Calculations on F-43m GaSb(100) on Fm-3m LiI(100) with r²SCAN+rVV10 yield an interfacial work of separation of 0.42 J m-2, a minimum distance across the interface d_min of 2.99 Å and an interfacial dipole energy of 0.39 eV. Calculations on Ag1 C2 Cu2 Li1 Y4 in I4/mmm with PET-OMAD-S (machine-learned potential) yield a bulk elastic modulus of 86 GPa. With r²SCAN + SOC, we obtain for p-type conduction in La₂O₂(SO₄) (lanthanum oxysulfate) in C2/c a thermoelectric power at 600 K and a carrier density of 1e+18 cm⁻³ of 823 μV/K, a thermoelectric power at 600 K and a carrier density of 1e+19 cm⁻³ of 624 μV/K, a thermoelectric power at 600 K and a carrier density of 1e+20 cm⁻³ of 426 μV/K and a thermoelectric power at 600 K and a carrier density of 1e+21 cm⁻³ of 226 μV/K. With r²SCAN+rVV10, we obtain for P1 S5 Tl1 Zr1 in P1̄ a stiffness coefficient c45 of -3.2 GPa, a stiffness coefficient c46 of 1.5 GPa and a stiffness coefficient c56 of -1.2 GPa. With GW (G0W0 from r²SCAN), we obtain for Ge8 Se1 Te7 in R3m a calculated band gap Eg of 0.6 eV. Calculations on Ir3 Si1 Zr2 in R3̄m with r2SCAN meta-GGA yield a CIE L* of 78, a CIELAB a* (+ red, − green) of -1, a CIE 1976 b* coordinate of 5 and a CIELAB chroma of 5. With r2SCAN meta-GGA, we obtain for Ir1 La2 Ni2 in Immm a stiffness coefficient c11 of 162 GPa, a stiffness coefficient c12 of 86.1 GPa, a stiffness coefficient c13 of 79.4 GPa, a stiffness coefficient c22 of 155 GPa, a stiffness coefficient c23 of 74.7 GPa and a stiffness coefficient c33 of 119 GPa. With r2SCAN meta-GGA, we obtain for Ca1 Co1 O6 Pt1 in P312 a net spin moment of 0.3 μB/atom. Calculations on Cr1 In1 Na2 S4 in P2/m with r2SCAN meta-GGA yield a 5s orbital population per In atom (occupied states) of 0.9, a centroid of the occupied In 5s PDOS (E_VBM = 0) of -6.07 eV, a 5p orbital population per In atom (occupied states) of 1.6, a 3d orbital population per Cr atom (occupied states) of 4.6, a centroid of the occupied Cr 3d PDOS (E_VBM = 0) of -1.82 eV and a 3p orbital population per S atom (occupied states) of 4.9. Calculations on CoSi₂(001)/Si(001) contact with a half-monolayer Co interface layer and Mo dopant on the interfacial Co site (1.69 × 10¹⁴ atoms per square centimeter) with HSE06 hybrid DFT (remark: another sort of site lies lower; the contact is strongly strained; a lone dopant may differ; an idealized interface; the same calculation in r2SCAN failed its lab check) yield a ΔE_seg (CoSi₂ bulk → interface) of -0.44 eV. Calculations on Ti₂ZnN MAX phase with r2SCAN meta-GGA yield a bulk resistivity at room temperature of 35 micro-ohm cm. With SevenNet-l3i5+D3(BJ) (machine-learned potential), we obtain for YInGa2Al2N6 in C2 a formation enthalpy of -0.9 eV per atom.